1. CoAl4 in I4/mmm, +3.38% shear strain between [110] and [001]: PBEsol mean density of states in a window of roughly ±0.2 eV centred on EF 0.433 states/eV per atom, direction-averaged Drude plasma frequency 6.553 eV, (ρλ)_avg over directions 9.322 10⁻¹⁶ Ω m², strain energy Es 2.686 meV atom⁻¹, shear component of the stress tensor 1.756 GPa
2. RhW₄ in I4/m: rev-vdW-DF2 mean density of states in a window of roughly ±0.2 eV centred on EF 1.050 states/eV per atom
3. AgCRuY₂ in P4/mmm: HISS mean density of states in a window of roughly ±0.2 eV centred on EF 0.366 states/eV per atom
4. AlPt₂SiSr in I4̄m2, using the SrPt₂GaAl cell parameters: rev-vdW-DF2 mean density of states in a window of roughly ±0.2 eV centred on EF 0.485 states/eV per atom
5. VCo3Se4 in P-43m: PBEsol mean density of states in a window of roughly ±0.2 eV centred on EF 0.631 states/eV per atom, arithmetic mean of the Voigt and Reuss shear moduli 20.01 GPa, modulus of elasticity (Hill average) 54.14 GPa, single-crystal elastic constant C11 101.8 GPa, single-crystal elastic constant C12 41.21 GPa, single-crystal elastic constant C44 15.06 GPa
6. CoPd₆ in C2/m: r²SCAN mean density of states in a window of roughly ±0.2 eV centred on EF 0.975 states/eV per atom, near-EF spin polarization -58.65 %, largest atomic spin magnetic moment 2.366 μB
7. MoP₄TaW₂ in Amm2: PBEsol mean density of states in a window of roughly ±0.2 eV centred on EF 0.377 states/eV per atom, arithmetic mean of the Voigt and Reuss shear moduli 144.5 GPa, modulus of elasticity (Hill average) 361.6 GPa, polycrystalline Poisson's ratio ν (Hill average) 0.251, longitudinal sound speed in the polycrystalline material 6.288 km/s, S-wave velocity of the polycrystalline material 3.625 km/s
8. C49 Ge₂Hf, [001] axis strained uniaxially by -1%: optB86b-vdW mean density of states in a window of roughly ±0.2 eV centred on EF 0.287 states/eV per atom
9. HfS₆TaZr in P3m1, pressure: 2 GPa: HSE06+D3(BJ) mean density of states in a window of roughly ±0.2 eV centred on EF 0.203 states/eV per atom
10. ScRhZn2 in I4/mmm, on the lattice of ScRhCu2: WC mean density of states in a window of roughly ±0.2 eV centred on EF 0.266 states/eV per atom, average electron speed at the Fermi level 7.635 10⁵ m/s
11. NiRu₅W₂ in Amm2: LDA mean density of states in a window of roughly ±0.2 eV centred on EF 0.695 states/eV per atom
12. Al₂CaPt in R3m: BEEF-vdW mean density of states in a window of roughly ±0.2 eV centred on EF 0.408 states/eV per atom, average electron speed at the Fermi level 6.954 10⁵ m/s
13. FeNi₂Te₄ in C2/m: AM05 mean density of states in a window of roughly ±0.2 eV centred on EF 0.823 states/eV per atom, near-EF spin polarization -14.35 %, largest atomic spin magnetic moment 0.532 μB
14. In₆La₅Sr(001) surface in Immm, 8.3-Å-thick slab: PBEsol mean density of states in a window of roughly ±0.2 eV centred on EF 1.361 states/eV per atom
15. Mg3Zn2Sn in P4/mmm: r2SCAN+SOC mean density of states in a window of roughly ±0.2 eV centred on EF 0.354 states/eV per atom
16. PdSb₂ in Pnnm, [010] axis strained uniaxially by +1.2%: optB86b-vdW mean density of states in a window of roughly ±0.2 eV centred on EF 0.402 states/eV per atom, strain energy Es 1.392 meV atom⁻¹, σ (uniaxial, tension positive) 1.494 GPa